RbKAuI (R3m, no. 160) by r2SCAN+rVV10 shifted to the HSE06 gap → zero-frequency electronic refractive index 1.94, electronic dielectric constant 3.75, refractive index at a wavelength of 589 nm 2.06, long-wavelength Δn 0.005, 589 nm birefringence 0.018, Abbe number (νd) 9.6
HfMoN2 (Pnma, no. 62), (010) surface plane, 4.5 Å film by r2SCAN+SOC → workfunction 3.90 eV
CsRbLi2Zn2O4 (C222, no. 21), -2% uniaxial strain along [001] by r2SCAN → minimum optical phonon frequency ω_min at the Γ point (imaginary modes negative) 49.56 cm-1, mean electronic dielectric constant ε∞ 3.415, orientationally averaged refractive index in the long-wavelength limit 1.848
kesterite-type copper zinc germanium sulfide, lithium-for-zinc substitution (Li_Zn) by HSE06 → (0/−) defect level above the top of the valence band 0.07 eV, (0/−) defect level below the bottom of the conduction band 1.83 eV
Ni5CuIn2 (Pbam, no. 55) by r2SCAN → plasma energy 3.56 eV, rms band velocity at the Fermi level 3.18 ×10⁵ m/s, product of electrical resistivity ρ and carrier mean free path λ 15.4 ×10⁻¹⁶ Ω m², ωp,min 3.34 eV, max. plasma freq. 3.71 eV, figure of merit ρλ along the optimal transport axis 14.5 ×10⁻¹⁶ Ω m²
Ca3BiO3Cl3 (Pnma, no. 62) by r2SCAN → Cl 3p electron count per atom (filled states) 5.7, VBM-referenced center of mass of the occupied Cl 3p partial DOS -1.88 eV
CrVO4-type indium phosphate, nitrogen-for-oxygen substitution (N_O), site 8g at 0.24 0.47 0.25 by r2SCAN with HSE06 band edges → emission FWHM at 300 K for hole capture in charge state -1 0.73 eV
Cs2CrUO6(IO3)2 (P2_1/c, no. 14) by r2SCAN → energy above the ground-state hull 0.0 meV/atom, energy of cohesion 4.32 eV per atom, density 4.88 g cm⁻³, formation energy per atom including spin-orbit coupling -1.716 eV per atom
ordered ZnTe0.25Se0.75 (P-43m, no. 215), positive charge carriers (holes) by r2SCAN + spin-orbit coupling → thermoelectric power at 600 K and a carrier density of 1e+18 cm⁻³ 584 μV/K, thermoelectric power at 600 K and a carrier density of 1e+19 cm⁻³ 387 μV/K, thermoelectric power at 600 K and a carrier density of 1e+20 cm⁻³ 202 μV/K, thermoelectric power at 600 K and a carrier density of 1e+21 cm⁻³ 78 μV/K
aluminum tantalate (AlTaO4) (Pbcn, no. 60) by HSE06 → electronic dielectric constant 4.25, index of refraction (n) 2.06, birefringence magnitude 0.091, R (below Eg) 0.120, electronic polarisability 7.46 Å³ per formula unit
ZrOTe (P4/nmm, no. 129) by r2SCAN+rVV10 → largest longitudinal-mode acousto-optic figure of merit 1137.69 10⁻¹⁵ s³/kg, maximum Brillouin figure of merit n⁷p²/(ρv) 3750 10⁻⁹ m² s/kg, pressure coefficient of the mean refractive index 66.37 10⁻³ per GPa, maximum stress-optic coefficient 92.49 per TPa
barium aluminum tantalate (Ba2AlTaO6) (Fm-3m, no. 225) by DD-r2SCANH → calculated band gap 6.10 eV
YRhO3 (Pnma, no. 62) by r2SCAN → elastic constant C11 376 GPa, elastic constant C12 152 GPa, elastic constant C13 199 GPa, elastic constant C22 309 GPa, elastic constant C23 122 GPa, elastic constant C33 267 GPa
Mo2NbVSe8 (Pmm2, no. 25) by r2SCAN (remark: doubtful: it includes the strain energy of another functional's geometry) → mixing energy relative to MoVSe4 and MoNbSe4 in the Pmma structure -3.482 meV/atom
Cd4MnSeS4 (I-4, no. 82) by r2SCAN+rVV10 → calculated min. direct gap 1.49 eV
Cu2ZnSnSeTe3 (Cm, no. 8) by HSE06 → minimum optical phonon frequency ω_min at the Γ point (imaginary modes negative) 53.26 cm-1
F-43m CuI(110)/I-42d CuGaSe2(101) stack by r2SCAN+rVV10 → work of separation per unit area 0.424 J m⁻², closest atomic contact across the interface 2.41 Å, interfacial dipole 0.239 eV
CaRuIn5 (P4/mmm, no. 123) by r2SCAN → plasma energy 4.32 eV, rms band velocity at the Fermi level 6.18 ×10⁵ m/s, product of electrical resistivity ρ and carrier mean free path λ 18.0 ×10⁻¹⁶ Ω m², ωp,min 4.30 eV, max. plasma freq. 4.33 eV, figure of merit ρλ along the optimal transport axis 17.3 ×10⁻¹⁶ Ω m²
Nb3N5 (Pnma), no spin by r2SCAN → density 5.72 g cm⁻³, energy of cohesion 6.36 eV per atom
NaBi (P4/mmm) by r2SCAN+rVV10 → spectral width of the hyperbolic regime 2.08 eV, average interband dielectric loss factor ε″ over the 800–2500 nm band 1.4
HfTi2C (Cmmm, no. 65) by r2SCAN → product of resistivity and electron mean free path along the least favourable axis 16.1 ×10⁻¹⁶ Ω m²
La6S5 (C2/m, no. 12) by r2SCAN+rVV10 → ΔHf -2.20 eV per atom
CaSn2F11 (Ibam, no. 72) by r2SCAN → m*h,∥c 1.4 mₑ, b-axis hole mass mh,b 4.8 mₑ, hole effective mass along a 22 mₑ
Cu as an interstitial at the interface of GaAs on Ge(110), 1.46×10¹⁴ per cm² by r2SCAN (remark: another sort of site lies lower) → E_seg (from bulk Ge) -0.02 eV, interface segregation energy with respect to a bulk-like site in GaAs -0.22 eV, partitioning energy (bulk GaAs minus bulk Ge) 0.20 eV